Calculated properties

r2SCAN+rVV10 gives tetragonal TlInTe2 (space group I4/mcm) a rms displacement at 298 K (Tl, c) of 0.199 Å, a rms displacement at 298 K (Tl, perpendicular to c) of 0.204 Å, a rms displacement at 298 K (In, c) of 0.108 Å, a rms displacement at 298 K (In, perpendicular to c) of 0.149 Å, a rms displacement at 298 K (Te, c) of 0.129 Å and a rms displacement at 298 K (Te, perpendicular to c) of 0.132 Å.

r2SCAN meta-GGA predicts that TiRhSn (space group #8) has a rms displacement at 298 K (Sn, a) of 0.073 Å, a rms displacement at 298 K (Sn, b) of 0.068 Å and a rms displacement at 298 K (Sn, c) of 0.078 Å.

r2SCAN+rVV10 gives ZnInGaTe₄ (space group #82) a rms displacement at 298 K (Zn, c) of 0.129 Å, a rms displacement at 298 K (Zn, perpendicular to c) of 0.128 Å, a rms displacement at 298 K (In, c) of 0.125 Å, a rms displacement at 298 K (In, perpendicular to c) of 0.118 Å, a rms displacement at 298 K (Ga, c) of 0.113 Å and a rms displacement at 298 K (Ga, perpendicular to c) of 0.127 Å.

r2SCAN meta-GGA predicts that LaAs₂P₃ (space group #11) has a rms displacement at 298 K (P, a) of 0.100 Å, a rms displacement at 298 K (P, b) of 0.090 Å and a rms displacement at 298 K (P, c) of 0.095 Å.